r2SCAN gives CuNi₂Ti in I4/mmm an E_hull of 9 meV/atom, an atomisation energy per atom of 4.81 eV per atom, a N(E_F) of 0.43 per eV per atom, a γ_bare of 4.04 mJ/(mol K²) and a ρ of 8.07 g/cm³.
r2SCAN gives HoPtAs in P63/mmc (remark: 4f levels left out) an E_hull of 0.0 meV/atom, a N(E_F) of 0.21 per eV per atom, a γ_bare of 1.50 mJ/(mol K²), a ρ of 12.16 g/cm³ and a formation energy E_f calculated with spin–orbit coupling (SOC) of -1.358 eV per atom.
PBEsol+DMFT gives Co₈N in Fm3̄m a Sommerfeld parameter γ of 132.39 mJ/(mol K²).
PBEsol+DMFT gives Ni₄PdCo₃ in Pmm2 a Sommerfeld parameter γ of 157.68 mJ/(mol K²).
r2SCAN predicts that AlAuPdSc in F4̄3m has an E_hull of 60 meV/atom, an atomisation energy per atom of 4.63 eV per atom, a N(E_F) of 0.46 per eV per atom, a γ_bare of 4.28 mJ/(mol K²), a ρ of 9.31 g/cm³ and a formation energy E_f calculated with spin–orbit coupling (SOC) of -0.856 eV per atom.
r2SCAN predicts that TaRh4In3 in P4/mmm has an E_hull of 28 meV/atom, an atomisation energy per atom of 5.12 eV per atom, a N(E_F) of 0.53 per eV per atom, a γ_bare of 10.08 mJ/(mol K²), a ρ of 11.91 g/cm³ and a formation energy E_f calculated with spin–orbit coupling (SOC) of -0.511 eV per atom.
r2SCAN predicts that GaZn₂Pt₅ in Pbam has an E_hull of 0.0 meV/atom, an atomisation energy per atom of 4.84 eV per atom, a N(E_F) of 0.40 per eV per atom, a γ_bare of 7.60 mJ/(mol K²), a ρ of 16.73 g/cm³ and a formation energy E_f calculated with spin–orbit coupling (SOC) of -0.528 eV per atom.
r2SCAN predicts that Pt₃TiLa₂Si₄ in P4̄m2 has an E_hull of 12 meV/atom, an atomisation energy per atom of 5.95 eV per atom, a N(E_F) of 0.37 per eV per atom, a γ_bare of 8.8 mJ/(mol K²), a ρ of 9.12 g/cm³ and a formation energy E_f calculated with spin–orbit coupling (SOC) of -1.120 eV per atom.